| Crystal | Symmetry | Theory | Result |
|---|---|---|---|
| LaNi4Sb2 | P42/mnm | DFT-r2SCAN | unit-cell volume (14 atoms) 240.0 Å³ |
| epsilon-HFeO2 | Pmn21 | DFT-r2SCAN | unit-cell volume 67.42 Å³; number of formula units Z 2; volume per atom 8.428 Å³ |
| rhombohedral MgP₂Rb₄ | R3̄m, No. 166 | PET-MAD-S 1.6 (machine-learned potential) | unit-cell volume (hexagonal axes, Z = 3) 866.4 Å³; volume per atom 41.26 Å³ |
| Y4Cu4O4SSe3 | P4mm | DFT-r2SCAN | unit-cell volume 257.2 Å³; number of atoms in the cell 16 |
| ZrSi2 | P21/m | DFT-HSE06 | unit-cell volume (Z = 2) 99.24 Å³; volume per atom 16.54 Å³ |
| tetragonal As₃Sc₂Zr | I4/mmm, No. 139 | DFT-r2SCAN | unit-cell volume (Z = 2) 245.2 Å³ |
| Co2ZnSi | P4/mmm | DFT-r2SCAN | unit-cell volume (Z = 1) 43.60 Å³ |
| trigonal S₅Te₃V₄ | P3m1, No. 156 | r²SCAN+D3(BJ) | unit-cell volume 247.4 Å³; number of formula units Z 1; volume per atom 20.62 Å³ |
| HfSiC2 | R3m | DFT-PBEsol | unit-cell volume (hexagonal axes, Z = 3) 156.4 Å³ |
| orthorhombic molybdenum digermanide | Fddd, No. 70 | DFT-r2SCAN | unit-cell volume 367.3 Å³; number of formula units Z 8 |
| ZnAl2SnN4 | I-42m | PET-MAD-S 1.6 (machine-learned potential) | unit-cell volume 189.5 Å³; number of formula units Z 2 |
| wurtzite beryllium telluride | - | DFT-PBEsol | unit-cell volume (4 atoms) 88.33 Å³ |